[MACE-MPA-0 (machine-learned potential)] ZnAuPtSr (R3m), on the lattice of SrPtCuZn: softest optical mode frequency at q = 0 (negative if unstable) = 72.06 1/cm
[r²SCAN] RbCsHCl (R3m), +1.6% biaxial strain in the (0001) plane: softest optical mode frequency at q = 0 (negative if unstable) = 50.03 1/cm
[r²SCAN] InAlF4 (C2/c): softest optical mode frequency at q = 0 (negative if unstable) = -36.87 1/cm
[r²SCAN] cubic antiperovskite CuNi3N: softest optical mode frequency at q = 0 (negative if unstable) = 163.5 1/cm
[PET-OMat-S (machine-learned potential)] TiSr2GeO6 (Fm-3m): softest optical mode frequency at q = 0 (negative if unstable) = 48.50 1/cm, Tr(κ_L)/3 at 300 K = 6.603 W/(m·K), mean κ_lat of the monoisotopic crystal at T = 300 K = 6.638 W/(m·K)
[r²SCAN] SnMg2GeAs4 (I-4), on the lattice of Cd2SnGeAs4: softest optical mode frequency at q = 0 (negative if unstable) = 74.70 1/cm
[PET-OMat-S (machine-learned potential)] Zn4MgS3Te2 (I-4m2): softest optical mode frequency at q = 0 (negative if unstable) = 28.87 1/cm, Tr(κ_L)/3 at 300 K = 5.398 W/(m·K), κ_L (⊥ c, 300 K) = 6.722 W/(m·K), mean κ_lat of the monoisotopic crystal at T = 300 K = 5.515 W/(m·K)
[LDA] CdBeSSe (Pmm2): softest optical mode frequency at q = 0 (negative if unstable) = 85.27 1/cm
[PET-MAD-S 1.6 (machine-learned potential)] YLaMg (I4mm), +3.38% shear strain between [110] and [001]: softest optical mode frequency at q = 0 (negative if unstable) = 46.73 1/cm
[HSE06] Cd2MgSeSTe (Cm), +2% biaxial strain in the (001) plane: softest optical mode frequency at q = 0 (negative if unstable) = 51.58 1/cm
[PBEsol] SrLaZn3In (P3m1): softest optical mode frequency at q = 0 (negative if unstable) = 64.23 1/cm
[r²SCAN] ZnCoCa2O2Se2 (P3m1) (remark: not the ground state): softest optical mode frequency at q = 0 (negative if unstable) = 58.54 1/cm
[HSE06] W6Ta (R-3m): softest optical mode frequency at q = 0 (negative if unstable) = 144.8 1/cm
[PET-OMat-S (machine-learned potential)] Ag4LaCa (Imm2): softest optical mode frequency at q = 0 (negative if unstable) = 56.96 1/cm
[PBEsol] ZnRh2Fe (P4/mmm): softest optical mode frequency at q = 0 (negative if unstable) = 148.5 1/cm
[PET-OMAD-S (machine-learned potential)] Al3Ga5Sb8 (Amm2): softest optical mode frequency at q = 0 (negative if unstable) = 46.48 1/cm